DFT results

Al₃GaIn₂Sb₆ (space group No. 8) by PET-MAD-S 1.6 (machine-learned potential) → volume of the conventional unit cell 747.1 Å³, number of formula units Z 2
Al₂AgLiS₄ (space group No. 4) by r²SCAN+rVV10 → unit cell volume 325.4 Å³, number of formula units Z 2
FeZr₃N (space group No. 63) by r2SCAN → unit cell volume 328.0 Å³, number of formula units Z 4
NaLiZnCl4 (space group Pc) by r²SCAN+rVV10 → unit cell volume (14 atoms) 351.0 Å³
TiTaSi (space group No. 63) by r²SCAN+rVV10 → volume of the conventional unit cell (Z = 4) 188.1 Å³
Cr₂NbSi₆ (space group No. 21) by PBE → cell volume V 233.5 Å³, number of formula units Z 2
V2SiSb3 (space group P-4m2) by PBEsol → unit cell volume (6 atoms) 108.4 Å³
RhNbB (space group No. 189) by r2SCAN → cell volume 110.8 Å³, number of atoms in the cell 9
SnIn₂GeSe₄ (space group No. 10) by PBEsol → unit cell volume 194.1 Å³, number of formula units Z 1
SnV₂GeH₂ (space group No. 25) by PBEsol → cell volume V 67.97 Å³, number of formula units Z 1
MoReS4 (space group P-6m2) by rev-vdW-DF2 → unit-cell volume (Z = 1) 105.9 Å³
NiSi₃P₄ (space group No. 31) by PBE → volume of the conventional unit cell (16 atoms) 282.9 Å³
FeTlS₂ (space group No. 12) by PET-OMat-S (machine-learned potential) (remark: not the ground state) → volume of the unit cell (Z = 4) 370.4 Å³
SnPtCoSc (space group No. 216) by r2SCAN → conventional cell volume (Z = 4) 266.4 Å³, volume per atom 16.65 Å³
AlLa (space group No. 139) by PBEsol → conventional cell volume (Z = 8) 414.2 Å³
Bi₂Ir (space group No. 14) by PBEsol → unit cell volume 294.8 Å³, number of formula units Z 4
ordered Hg₀.₅Zn₀.₅Se (space group No. 166) by PBE → unit cell volume (hexagonal axes) 262.9 Å³, number of atoms in the cell 12
CoNiS₄ (space group No. 14) by r2SCAN → volume of the unit cell 176.4 Å³, number of atoms in the cell 12
Ga₄CuIr (space group No. 123) by r²SCAN+rVV10 → unit cell volume (Z = 1) 97.99 Å³
MgCu₂SiTe₄ (space group No. 82) by r²SCAN+rVV10 → volume of the conventional unit cell 438.7 Å³, number of atoms in the cell 16
Pb3Sn2S2Se3 (space group R3m) by HSE06 → cell volume V (hexagonal axes, Z = 3) 826.8 Å³, volume per atom 27.56 Å³
kappa-Al₂O₃ by r2SCAN → unit-cell volume 359.2 Å³, number of formula units Z 8
TaKN₂ (space group No. 227) by PET-OMAD-S (machine-learned potential) → unit cell volume (32 atoms) 691.8 Å³
Fe5Co2PtNi2 (space group P4mm) by PBEsol → volume of the conventional unit cell 114.6 Å³, number of formula units Z 1
In4Te2SeS (space group R3m) by r²SCAN+D3(BJ) → unit cell volume (hexagonal axes) 760.8 Å³, number of formula units Z 3, volume per atom 31.70 Å³
SiC (space group P-3m1) by MACE-MPA-0 (machine-learned potential) (remark: doubtful: it relaxed to a cell whose proportions differ from the given one's by over 8%) → unit cell volume (Z = 6) 126.8 Å³
ordered MgS₀.₅Se₀.₅ (space group No. 156) by LAK → conventional cell volume (4 atoms) 98.17 Å³, volume per atom 24.54 Å³
TiHf₂N₃ (space group No. 71) by PBEsol → unit cell volume 129.3 Å³, number of atoms in the cell 12
GeAsP (space group No. 1) by r²SCAN+rVV10 → unit cell volume (6 atoms) 134.3 Å³
SnBePAs (space group No. 24) by PBEsol → unit cell volume (Z = 4) 330.8 Å³
MgRbAsBr₆ (space group No. 149) by PET-OMat-S (machine-learned potential) → unit cell volume 329.3 Å³, number of formula units Z 1
TaAg₇O₆ (space group No. 146) by OFR2 → conventional cell volume (hexagonal axes) 651.9 Å³, number of formula units Z 3